First-principles data

| Formula | Space group | System | Functional | Remark | Result |
|---|---|---|---|---|---|
| geikielite (MgTiO3) | R-3 | N on O's site | r2SCAN with HSE06 band edges | - | acceptor ionization energy (0/−) 2.29 eV; (0/−) level's depth below the conduction band minimum 3.02 eV |
| dolomite CaMg(CO3)2 | R-3 | interstitial Ca | DD-RSH-CAM | further charges may be stable | (2+/+) level relative to the valence band maximum 6.13 eV; (2+/+) level's depth below the conduction band minimum 4.10 eV; (+/0) level relative to the valence band maximum 6.94 eV; donor ionization energy (+/0) 3.29 eV |
| laurionite-type Pb(OH)I | - | C_{O} | r2SCAN with HSE06 band edges | - | (−/2−) level relative to the valence band maximum 2.13 eV; (−/2−) level's depth below the conduction band minimum 1.55 eV |
| O1 Zn1 | - | Na_{Zn}-V_{Zn} | PBE0 | the host may rearrange around Na_Zn–v_Zn(0) | (0/2−) level relative to the valence band maximum 1.59 eV |
| BiIn2Se4 | P4/nnc | F on Se's site | r2SCAN+rVV10 with HSE06 band edges | - | (+/−) level relative to the valence band maximum 1.45 eV; (+/−) level's depth below the conduction band minimum 0.84 eV |
| Hf1 O4 Zr1 | Pc | La_{Hf}-Si_{Hf}, ordered alloy | HSE | the host may rearrange around La_Hf–Si_Hf(+1); the host may rearrange around La_Hf–Si_Hf(+2) | (2+/+) level relative to the valence band maximum 0.44 eV; (2+/+) level's depth below the conduction band minimum 5.14 eV |
| Sr7Zr(BO3)6 | R-3 | O vacancy, site 18f at 0.01 0.74 0.8 | DD-RSH-CAM | - | (2+/+) level relative to the valence band maximum 4.61 eV; (2+/+) level's depth below the conduction band minimum 3.47 eV; (+/0) level relative to the valence band maximum 4.95 eV; donor ionization energy (+/0) 3.12 eV; acceptor ionization energy (0/−) 6.94 eV; (0/−) level's depth below the conduction band minimum 1.13 eV |
| monoclinic ZrO2 | P21/c | Sr on Zr's site next to Y on Zr's site | HSE | the host may rearrange around Sr_Zr–Y_Zr(0); the host may rearrange around Sr_Zr–Y_Zr(-1) | acceptor ionization energy (0/−) 0.87 eV; (0/−) level's depth below the conduction band minimum 4.34 eV |
| As1 Cd2 P3 Sn2 | C2 | C_{P}, Wyckoff position 2b at (0, 0.75, 0.5) | r2SCAN+rVV10 with HSE06 band edges | - | acceptor ionization energy (0/−) 0.02 eV; (0/−) level's depth below the conduction band minimum 0.94 eV |
| coesite (SiO2) | - | Fe_{Si}, Wyck. 8f, x/a = 0.22, y/b = 0.41, z/c = 0.46 | HSE | - | (+/0) level relative to the valence band maximum 0.54 eV; donor ionization energy (+/0) 7.17 eV; acceptor ionization energy (0/−) 1.85 eV; (0/−) level's depth below the conduction band minimum 5.85 eV; (−/2−) level relative to the valence band maximum 6.72 eV; (−/2−) level's depth below the conduction band minimum 0.99 eV |
| RbPt2S3 | R-3m | O on S's site | HSE | further charges may be stable | acceptor ionization energy (0/−) 2.16 eV; (0/−) level's depth below the conduction band minimum 0.01 eV |
| ZnGaAlO4 | Imma | N on O's site, site 8i at 0.23 0.25 0.02 | DD-RSH-CAM | further charges may be stable | (3+/2+) level relative to the valence band maximum 1.63 eV; (3+/2+) level's depth below the conduction band minimum 5.15 eV; (2+/0) level relative to the valence band maximum 2.37 eV; (2+/0) level's depth below the conduction band minimum 4.41 eV; acceptor ionization energy (0/−) 3.24 eV; (0/−) level's depth below the conduction band minimum 3.54 eV |
| Ba5 Sn1 Te6 | C2/m | Sb_{Sn} | HSE | - | (+/−) level relative to the valence band maximum 1.64 eV; (+/−) level's depth below the conduction band minimum 0.66 eV; (−/2−) level relative to the valence band maximum 2.02 eV; (−/2−) level's depth below the conduction band minimum 0.28 eV; (2−/3−) level relative to the valence band maximum 2.03 eV; (2−/3−) level's depth below the conduction band minimum 0.26 eV |
| Ga3 O7 P1 | R3m | Sm_{Ga} | HSE | further charges may be stable; 4f levels left out | (2+/0) level relative to the valence band maximum 1.22 eV; (2+/0) level's depth below the conduction band minimum 4.21 eV |
| 2H-MoSeS | - | Re_{Mo} | r2SCAN+rVV10 with HSE06 band edges | - | (+/0) level relative to the valence band maximum 0.96 eV; donor ionization energy (+/0) 0.40 eV; acceptor ionization energy (0/−) 1.35 eV; (0/−) level's depth below the conduction band minimum 0.01 eV |
| calcium ferrite-type MgAl2O4 | - | V_{Al}, multiplicity 4, Wyckoff letter c, fractional position 0.06, 0.25, 0.38 | r2SCAN with HSE06 band edges | further charges may be stable | (2−/3−) level relative to the valence band maximum 2.94 eV; (2−/3−) level's depth below the conduction band minimum 4.19 eV |
| Al1 Cd1 S1 Sb1 | R3m | V_{S} | r2SCAN+rVV10 with HSE06 band edges | - | acceptor ionization energy (0/−) 1.01 eV; (0/−) level's depth below the conduction band minimum 0.03 eV |
| Si | - | C_{Si}-Na_{i} | HSE | the host may rearrange around C_Si–Na_i(-1) | (+/−) level relative to the valence band maximum 0.88 eV; (+/−) level's depth below the conduction band minimum 0.26 eV |
| Cu1 Ge1 S7 Y3 | P6_3 | V_{Cu} | r2SCAN with HSE06 band edges | - | (+/−) level relative to the valence band maximum 0.31 eV; (+/−) level's depth below the conduction band minimum 2.55 eV |
| cubic SrTiO3 | - | Zr_{Sr} | HSE | further charges may be stable; The perfect crystal gains by a distortion that a defect or a carrier set off in another calculation, so it is probably unstable at 0 K, and these numbers are for the undistorted form | (2+/+) level relative to the valence band maximum 3.34 eV; (2+/+) level's depth below the conduction band minimum 0.00 eV; (+/0) level relative to the valence band maximum 3.34 eV; donor ionization energy (+/0) 0.00 eV |
| CuAu-ordered InAlAs2 | - | As_{Al} | r2SCAN+rVV10 with HSE06 band edges | - | (2+/+) level relative to the valence band maximum 0.24 eV; (2+/+) level's depth below the conduction band minimum 1.28 eV; (+/0) level relative to the valence band maximum 0.68 eV; donor ionization energy (+/0) 0.85 eV |
| O4 Sn1 Ti1 | I4_1md | H_{i} | DD-RSH-CAM | further charges may be stable | (+/0) level relative to the valence band maximum 3.54 eV; donor ionization energy (+/0) 1.01 eV |
| α-Al2O3 | R-3c | C on Al's site next to Mg on Al's site | r²SCAN | C_Al–Mg_Al(-4) has rearranged away from the named sites; the host may rearrange around C_Al–Mg_Al(-4); C_Al–Mg_Al(-4) may not be converged; C_Al–Mg_Al(-5) has rearranged away from the named sites; the host may rearrange around C_Al–Mg_Al(-5); some electrons of C_Al–Mg_Al(-5) may be the host's own; C_Al–Mg_Al(-5) may not be converged | (4−/5−) level relative to the valence band maximum 7.00 eV |
| Ge1 O4 Si1 | P3_121 | P_{Si} | r2SCAN with HSE06 band edges | - | (+/−) level relative to the valence band maximum 5.44 eV; (+/−) level's depth below the conduction band minimum 1.07 eV |
| As4 Ge1 Te7 | P-3m1 | V_{Te}, Wyckoff position 2d (1/3, 2/3, 0.65) | r2SCAN+rVV10 with HSE06 band edges | further charges may be stable | (2+/0) level relative to the valence band maximum 0.18 eV; (2+/0) level's depth below the conduction band minimum 0.33 eV |
| Ba2 O3 Sr1 | Immm | F_{O}, Wyckoff position 4j (0.5, 0, 0.15) | r2SCAN with HSE06 band edges | further charges may be stable | (+/0) level relative to the valence band maximum 3.54 eV; donor ionization energy (+/0) 0.00 eV |
| CaGe2O5 | P-1 | Li on Ca's site | HSE | further charges may be stable | acceptor ionization energy (0/−) 0.95 eV; (0/−) level's depth below the conduction band minimum 3.67 eV |
| BaWO4-II | - | H_{i} | HSE | - | (+/0) level relative to the valence band maximum 3.93 eV; donor ionization energy (+/0) 1.20 eV; acceptor ionization energy (0/−) 4.52 eV; (0/−) level's depth below the conduction band minimum 0.61 eV |
| skutterudite IrP3 | - | Si_{P} | r2SCAN with HSE06 band edges | - | acceptor ionization energy (0/−) 0.01 eV; (0/−) level's depth below the conduction band minimum 0.71 eV |
| 4H-SiC | P63mc | B on Si's site next to a vacancy of Si | r²SCAN | B_Si–v_Si(-4) may not be converged; B_Si–v_Si can rearrange into a lower defect | (3−/4−) level relative to the valence band maximum 2.66 eV |
| glassy Sc–O (40 at.% Sc and 60 at.% O) | - | N_{O}, site-averaged | HSE | this method failed its lab check; a learned potential made the glass | (+/0) level relative to the valence band maximum 2.26 eV; donor ionization energy (+/0) 3.22 eV; acceptor ionization energy (0/−) 1.92 eV; (0/−) level's depth below the conduction band minimum 3.56 eV; (+/−) level relative to the valence band maximum 2.09 eV; (+/−) level's depth below the conduction band minimum 3.39 eV |
| Al1 In2 N3 | Cmc2_1 | N_{Al} | r2SCAN with HSE06 band edges | further charges may be stable | (2+/+) level relative to the valence band maximum 0.88 eV; (2+/+) level's depth below the conduction band minimum 1.18 eV |